Calculated properties

Formula & Symmetry & System & Functional & Result \\
\hline
hcp Re & P63/mmc & - & PBEsol & frequency of the lowest Γ-point optical mode (negative values denote imaginary frequencies) 95.82 cm-1 \\
β-tin & I4$_1$/amd, no. 141 & external pressure of 4.5 GPa & PET-MAD-S 1.6 (machine-learned potential) & frequency of the lowest Γ-point optical mode (negative values denote imaginary frequencies) 39.61 cm-1 \\
CdCl2 & R-3m & +2.4% uniaxial strain along [11-20], other dimensions held & PBE+D3(BJ) & frequency of the lowest Γ-point optical mode (negative values denote imaginary frequencies) 122.2 cm-1 \\
AlBP$_2$ & R3m, no. 160 & -2% uniaxial strain parallel to [11$\bar{2}$0] & PBEsol & frequency of the lowest Γ-point optical mode (negative values denote imaginary frequencies) 125.3 cm-1 \\
NaNCO & R3m, no. 160 & - & PBEsol & frequency of the lowest Γ-point optical mode (negative values denote imaginary frequencies) 118.5 cm-1 \\
AlB2-type tantalum diboride & - & external pressure of 3 GPa & PBE & frequency of the lowest Γ-point optical mode (negative values denote imaginary frequencies) 402.8 cm-1 \\
α′-InAg$_3$ & Pm$\bar{3}$m, no. 221 & biaxial ε$_∥$ = -0.5%, (001) plane & MACE-MPA-0 (machine-learned potential) & frequency of the lowest Γ-point optical mode (negative values denote imaginary frequencies) 81.16 cm-1 \\
CaMgO$_2$ & R$\bar{3}$m, no. 166 & - & PBEsol & frequency of the lowest Γ-point optical mode (negative values denote imaginary frequencies) 208.3 cm-1; orientation-averaged phonon thermal conductivity at room temperature 14.98 W m⁻¹ K⁻¹; κ$_{lat}$ ⊥ c at room temperature 14.31 W m⁻¹ K⁻¹; lattice contribution to the c-axis thermal conductivity at room temperature 16.31 W m⁻¹ K⁻¹; direction-averaged lattice contribution to the thermal conductivity at room temperature with every element isotopically pure 15.53 W m⁻¹ K⁻¹ \\